{"formula": "Ca4SiO2", "sg": "P4mm", "xc": "r2SCAN", "calculated band gap [eV]": 0.00}
{"formula": "Bi2Te3", "sg": "P-3m1", "case": "-2% biaxial strain in the (0001) plane", "xc": "HSE06+D3", "calculated band gap [eV]": 1.21, "experiment": "unstrained Bi2Te3 (tellurobismuthite, R-3m): band gap 0.15 eV"}